DFT results

We ran r²SCAN+rVV10 on RbKTeSe4 (Cm) and found that its mean electron effective mass is 0.48 m_e. When Sr2NpO2N2 (I4/mmm) is calculated with DFT (r2SCAN), the mean electron effective mass is 1.60 m_e. We ran HLE16 on monoclinic Ba2BiTaO6 (remark: doubtful) and found that its mean electron effective mass is 0.62 m_e. We ran hybrid DFT (HSE06) on NaNbS2 (P-6m2) and found that its mean electron effective mass is 0.52 m_e. We ran r²SCAN+rVV10 on BaH2At (Fmmm) and found that its mean electron effective mass is 0.63 m_e. When C11H16Cl3N5Pd (P-1) is calculated with r²SCAN+rVV10, the mean electron effective mass is 2.90 m_e. When AgHgSCl (Pmma) is calculated with PBEsol+D3(BJ), the mean electron effective mass is 0.34 m_e. We ran r²SCAN+rVV10 on Cs2YbMgBi2 (P-4m2) and found that its mean electron effective mass is 0.43 m_e. We ran DFT (r2SCAN) on La(CN2)Cl (P21/m) and found that its mean electron effective mass is 2.80 m_e. When YAgSn2S4 (P2/m) is calculated with LAK (remark: doubtful), the mean electron effective mass is 0.50 m_e. We ran DFT-PBEsol on BaSrGeAs2 (P21) (+0.75% biaxial strain in the (001) plane) and found that its mean electron effective mass is 0.46 m_e. When InS (Pnnm) ([010], [001] shear strain component = +3%) is calculated with mBEEF, the mean electron effective mass is 0.41 m_e. When unstrained InS (orthorhombic, Pnnm) is measured, the electron mass is 0.4 m_e. We ran r²SCAN+U on Sr2La2Cr3MoO12 (C2/m) and found that its mean electron effective mass is 2.90 m_e. When CH7N9 (P21/c) is calculated with r²SCAN+rVV10, the mean electron effective mass is 10.00 m_e. We ran r²SCAN, without spin-orbit coupling, over all directions on cubic antiperovskite Ca3BiN and found that its mean electron effective mass is 0.28 m_e. When α-Bi4(P2Se6)3 is calculated with r²SCAN+rVV10, the mean electron effective mass is 0.80 m_e.